Simulation summary

Pb₁₀Hf₃Sn₇O₃₀ (space group R3) by Meep, on r²SCAN+rVV10 with the gap of HSE06 → polarization extinction ratio (PER) of the wire grid at 193 nm 36.8 dB, wire-grid transmittance T at λ = 193 nm 19 %